Calculated properties

compound	symmetry	functional	remark	result
F<sub>3</sub>Fe<sub>2</sub>O<sub>3</sub>V	P1	r2SCAN+U	-	volume of the conventional unit cell (9 atoms) 96.93 Å³
Mn<sub>2</sub>NiO<sub>6</sub>Tl	Immm	r2SCAN	-	unit cell volume (Z = 4) 407.2 Å³
Bi2SiS4	Ccce	r2SCAN+rVV10	-	unit-cell volume (28 atoms) 682.9 Å³
NbMn8Co3	P3m1	r2SCAN	doubtful	volume of the unit cell 159.6 Å³; number of atoms in the cell 12; volume per atom 13.30 Å³
vacancy-ordered double perovskite Cl<sub>6</sub>Cs<sub>2</sub>Zr	-	r2SCAN	-	unit cell volume (Z = 4) 1153 Å³
rock-salt CsF	Fm-3m	PBE	-	unit cell volume 228.0 Å³; number of formula units Z 4; volume per atom 28.50 Å³
C<sub>16</sub>H<sub>11</sub>N<sub>3</sub>	P-1	HSE06+D3	-	cell volume 587.9 Å³; number of formula units Z 2
AsK<sub>3</sub>	P6<sub>3</sub>/mmc	PBEsol	-	unit cell volume (Z = 2) 292.6 Å³
GeTa	P6<sub>3</sub>/mmc	MACE-MPA-0 (machine-learned potential)	-	unit cell volume 87.25 Å³; number of atoms in the cell 4; volume per atom 21.81 Å³
Ga<sub>2</sub>Nb<sub>2</sub>Ti<sub>3</sub>	R-3m	r2SCAN	-	unit-cell volume (hexagonal axes, Z = 3) 348.8 Å³
Na<sub>2</sub>Se<sub>3</sub>	Cmc2<sub>1</sub>	r2SCAN+rVV10	-	unit cell volume 482.0 Å³; number of atoms in the cell 20
Ag<sub>2</sub>CuS<sub>4</sub>Si	I-4	HSE12s	-	unit-cell volume (Z = 2) 327.6 Å³
KAl5O2N4	I-4m2	r2SCAN+rVV10	-	cell volume 269.0 Å³; number of atoms in the cell 24; volume per atom 11.21 Å³
Ga<sub>2</sub>O<sub>5</sub>Sr<sub>2</sub>	Immm	r2SCAN	-	cell volume V 375.0 Å³; number of atoms in the cell 18
AsBiSb<sub>2</sub>Y<sub>4</sub>	Cmmm	PBEsol	-	unit cell volume (Z = 2) 443.8 Å³; volume per atom 27.74 Å³
CdMg<sub>5</sub>Se<sub>7</sub>Zn	Imm2	LDA	-	unit cell volume 563.9 Å³; number of atoms in the cell 28
rock-salt PbSe	Fm-3m	PBEsol	-	cell volume 226.8 Å³; number of atoms in the cell 8
Ba<sub>2</sub>BrCuO<sub>2</sub>	R-3m	r2SCAN	-	volume of the unit cell (hexagonal axes) 470.3 Å³; number of formula units Z 3
HfIn<sub>2</sub>Mg	P4/mmm	r2SCAN	-	unit-cell volume (4 atoms) 84.24 Å³; volume per atom 21.06 Å³
trigonal LiNbO<sub>3</sub>	-	r2SCAN	-	cell volume V (hexagonal axes) 316.5 Å³; number of atoms in the cell 30
AlB<sub>2</sub>Mn<sub>2</sub> MAB phase	-	HSE06	-	unit-cell volume 87.92 Å³; number of atoms in the cell 10; volume per atom 8.792 Å³
Al<sub>9</sub>In<sub>3</sub>N<sub>2</sub>	P-3m1	r2SCAN	-	unit-cell volume 242.8 Å³; number of atoms in the cell 14
Ca4IrO6	R-3c	r2SCAN	-	unit cell volume (hexagonal axes, 66 atoms) 839.5 Å³; volume per atom 12.72 Å³
Ga2AsSb	P21	SevenNet-0 (machine-learned potential)	-	unit cell volume 177.1 Å³; number of formula units Z 2
CaInPbSc	F-43m	HSE06	-	cell volume (Z = 4) 422.9 Å³
Ba<sub>2</sub>LaO<sub>6</sub>Ta	R-3	PBE	-	cell volume V (hexagonal axes, 30 atoms) 497.3 Å³
MgTe<sub>5</sub>Zn<sub>4</sub>	I-4m2	LDA	-	unit cell volume (20 atoms) 562.9 Å³
GaNiPtTi	I-4m2	r2SCAN	-	conventional cell volume 110.9 Å³; number of formula units Z 2
NbTa<sub>3</sub>	P4<sub>2</sub>/mmc	PET-MAD-S 1.6 (machine-learned potential)	-	volume of the unit cell (8 atoms) 147.8 Å³
GaInS<sub>3</sub>	R3c	PBEsol	-	unit cell volume (hexagonal axes) 597.0 Å³; number of atoms in the cell 30; volume per atom 19.90 Å³
BiITe	P3m1	optB88-vdW	-	cell volume (3 atoms) 117.1 Å³; volume per atom 39.03 Å³
Cu<sub>3</sub>Ge	Fm-3m	r2SCAN	-	unit cell volume 199.2 Å³; number of formula units Z 4